* Na2HgIn3 (space group #25): r²SCAN hyperbolic window width 0.00 eV, mean interband ε″ (800–2500 nm) 21
* β-Bi2O3: r²SCAN energy above hull (E_hull) 8 meV/atom, cohesive energy (E_coh) 3.89 eV atom⁻¹, calculated density 8.91 g cm⁻³, DFT+SOC formation energy -1.104 eV atom⁻¹ [measured: density 9.17 g/cm³ (β, metastable phase); Bi2O3 (P21/c): cohesive energy 3.61 eV per atom (heats of formation), formation enthalpy -138 kcal/mol (298 K)]
* Be4B6O12Se (space group I-43m): r²SCAN electric field gradient Vzz at Be 0.016 ×10²¹ V/m², Be-site field-gradient asymmetry parameter 0.00, modulus of the beryllium nuclear quadrupole coupling e²Qq/h 0.020 MHz, highest Be NQR frequency 0.010 MHz, electric field gradient Vzz at B 0.041 ×10²¹ V/m², B-site field-gradient asymmetry parameter 0.00
* Ni2MnO6 (space group P-31m): r²SCAN+U+rVV10 total magnetic moment per atom 0.33 μ_B/atom
* BaRuSi (space group #129): r²SCAN ε2 at 0.5 eV excluding the intraband (Drude) term 28, ε2 at 0.75 eV excluding the intraband (Drude) term 22, ε2 at 1 eV excluding the intraband (Drude) term 25, ε2 at 1.25 eV excluding the intraband (Drude) term 8.6, ε2 at 1.5 eV excluding the intraband (Drude) term 5.7, ε2 at 2 eV excluding the intraband (Drude) term 7.5
* α-quartz SiO2 (space group P3221), S on O's site next to interstitial Na: PBE0 (remark: S_O–Na_i(+3) may not be converged; the host may rearrange around S_O–Na_i(+3); S_O(+2) may not be converged; the host may rearrange around S_O(+2)) E_bind (energy cost of separating the pair) for S_O^{+2} + Na_i^{+1} → (S_O–Na_i)^{+3} -1.75 eV
* TlUWO6 (space group #74): r²SCAN+U electron density-of-states effective mass 2.8 m0, electron effective density of states (Nc) at 300 K 1.2e+20 cm^-3, splitting between the lowest CB and the next like-spin CB 0.00 eV, hole DOS effective mass 29 m0, effective density of states for holes at T = 300 K 4e+21 cm^-3, spacing between the uppermost valence band and the next one of like spin 0.00 eV
* Ca2RhHfO6 (space group #14): r²SCAN first moment of the normalized calcium partial phonon density of states 201 cm^-1, first moment of the normalized rhodium partial phonon density of states 269 cm^-1, first moment of the normalized hafnium partial phonon density of states 155 cm^-1, first moment of the normalized oxygen partial phonon density of states 407 cm^-1